Simulation summary

At the r2SCAN level, Sc2CoAg in P4/mmm shows a density of 6.00 g/cm³. According to r2SCAN+rVV10, KAc2Cl7 in R-3m has a volume of 31.5 Å³/atom. According to r2SCAN, SrMoON2 in P1 has an energy above hull of 0.0 meV/atom, a cohesive energy of 5.45 eV/atom and a density of 5.78 g/cm³. According to r2SCAN, In6Au2Pd in Immm, no. 71 has a formation energy of -0.38 eV/atom. At the r2SCAN+D3(BJ) level, C10H6Br2N2O4 in P-1, no. 2 shows a volume of 12.2 Å³/atom. At the r2SCAN level, Ba8Ag2Au3 in Cmmm shows a states at the Fermi level per eV per atom of its element (Ba 5d) of 1.00, a states at the Fermi level per eV per atom of its element (Ag 4d) of 0.026 and a states at the Fermi level per eV per atom of its element (Au 5d) of 0.045. According to r2SCAN, the 193Ir Mössbauer spectrum of Ir4PdIn5 in P4/mmm has a mean isomer shift against Ir metal of -1.36 mm/s. According to HSE06, Cu2ZrTeSeS in C2/m has a computed band gap of 0.54 eV. At the MACE-MPA-0 (machine-learned potential) level, AuKPSe3 in C2/m, no. 12 (+2.4% [100] uniaxial strain) shows a volume of 28.7 Å³/atom. At the r2SCAN level, Ti4MgSe8 in C2/m, no. 12 shows a bulk over shear modulus of 1.54, a longitudinal sound speed of 4.17 km/s, a transverse sound speed of 2.46 km/s, a mean sound speed of 2.72 km/s, a Debye temperature of 288 K and a minimum lattice thermal conductivity of 0.64 W/(m K). At the PBEsol+D3(BJ) level, InGa3SbAs3 in Amm2 (at 2 GPa) shows a computed band gap of 0.00 eV. According to r2SCAN, Ru2MgBaO8 in P-3, no. 147 has a Neel temperature of 22 K, a mean field temperature of 27 K, a Curie Weiss temperature of -4.3 K, a magnon bandwidth of 8.0 meV, a fastest magnon speed of 2.8 km/s and a slowest magnon speed of 2.0 km/s. According to r2SCAN, with independent particles, Er5Pt2Tl4 in Pbam has a film's extinction coefficient k at 365 nm of 2.56 and a film's refractive index n at 365 nm of 2.06. According to r2SCAN with HSE06 band edges, Bi on Cu's site in Bi2CuSbO6 in P21/c (in the growth that favours it most) (remark: further charges may be stable) has a formation energy with Fermi level in mid gap of 1.68 eV. At the r2SCAN level, RuFe in P4/mmm, no. 123 shows a states at the Fermi level per eV per atom of its element (Fe 3d) of 0.36 and a states at the Fermi level per eV per atom of its element (Ru 4d) of 0.93. According to derived from first-order quasi-harmonic phonons in HSE06 (with r2SCAN's k-mesh correction), zinc-blende GeSi in F-43m has a thermoelastic relaxation strength at 300 K by HSE06 of 2.24 parts per thousand. According to r2SCAN+rVV10, BeRbAs in P63/mmc, no. 194 has a net magnetic moment of 0.00 μB/atom. At the r2SCAN level, Ir5Ca2Si4 in Fmmm, no. 69 shows an elastic constant (C44) of 70.9 GPa and an elastic constant (C55) of 95.6 GPa. At the HSE06 level, TiGe2 in I4/mmm, no. 139 (in the WGe2 lattice) (remark: without LO-TO splitting) shows a highest zone-center phonon frequency of 243 cm-1. At the r2SCAN level, Sn2Pt2VSc in Pmn21, no. 31 shows a mean electron effective mass of 4.20 m_e. According to PET-OMAD-S (machine-learned potential), SnRh4Sc5 in P4/mmm, no. 123 has an elastic constant C44 of 46.39 GPa, a Poisson's ratio (Hill average) of 0.314, a longitudinal speed of sound in a polycrystal of 4.941 km/s, a transverse speed of sound in a polycrystal of 2.571 km/s and an elastic Debye temperature of 330.8 K. At the r2SCAN level, FeSeS in Pmn21 shows an elastic constant (C44) of 129 GPa, an elastic constant (C55) of 127 GPa and an elastic constant (C66) of 90.3 GPa. According to HSE06, Ni on Mg's site in MgCdO2 in R3m (remark: further charges may be stable) has a transition level above valence band (+1/0) of 0.86 eV and a transition level below conduction band (+1/0) of 1.31 eV. According to r2SCAN, Fe3MoV4 in Pmmm, no. 47 has an elastic constant (C44) of 88.3 GPa, an elastic constant (C55) of 83.4 GPa and an elastic constant (C66) of 87.4 GPa. At the r2SCAN level, In3MgLa5 in P63/mcm, no. 193 shows a largest atomic moment of 0.34 μB, a magnetisation of 0.00 T, a size of the spin polarisation at Fermi level of 0.00 % and a lead of parallel spins over the best other order of -12 meV per magnetic atom. At the r2SCAN level, GaAuSr2 in P21/m, no. 11 shows an electrons per atom (filled shells, Au 5d) of 9.8, a band centre from the Fermi level (filled shells, Au 5d) of -4.77 eV, an electrons per atom (filled shells, Ga 4s) of 1.6, a band centre from the Fermi level (filled shells, Ga 4s) of -5.93 eV, an electrons per atom (filled shells, Ga 4p) of 3.2 and a band centre from the Fermi level (filled shells, Ga 4p) of -1.43 eV. According to r2SCAN, Cu3K3P2 in R-3m, no. 166 has a lowest optical phonon at the zone centre (negative if imaginary) of 79.72 cm⁻¹, a mean electronic relative permittivity of 6.768 and a long-wavelength refractive index (mean over directions) of 2.602. According to r2SCAN, GaDy in Cmcm, no. 63 (remark: 4f moments left out) has a net magnetic moment of 0.12 μB/atom. According to r2SCAN with HSE06 band edges, Mo vacancy in Mg2Mo3O8 in P63mc has an emission width at 300 K (hole capture at charge -1) of 0.48 eV. According to r2SCAN+rVV10 shifted to the HSE06 gap, AgPdCl3 in C2/m has a refractive index at 589 nm (at 34° from c) of 2.02, a refractive index at 589 nm (at 41° from a) of 2.64 and a refractive index at 589 nm (along b) of 2.86. According to r2SCAN + SOC, free carriers (electrons) in Sn5TeS4 in C2/m, no. 12 (remark: The undoped crystal's own electrons and holes change the coefficient by 10 μV/K or more up to 10¹⁹ per cm³ at 300 K, up to 10²⁰ at 600 K and up to 10²⁰ at 900 K, and the second set's often at heavier doping and lower temperature too. Those values, of which some even have their sign reversed, hang on the gap, and on giving electrons and holes the same relaxation time. r2SCAN can close a real gap. HSE06 gives these bands no gap) has a Seebeck coefficient at 900 K (doping 1e+20 per cm³) of -148 μV/K and a Seebeck coefficient at 900 K (doping 1e+21 per cm³) of -83 μV/K. According to r2SCAN, AlMn6P4 in P-6m2, no. 187 has a plasma frequency of 1.60 eV, a rms Fermi velocity of 1.60 ×10⁵ m/s, a resistivity times mean free path of 34.5 ×10⁻¹⁶ Ω m², a lowest plasma frequency of 1.47 eV, a highest plasma frequency of 1.82 eV and a resistivity times mean free path along best axis of 27.6 ×10⁻¹⁶ Ω m².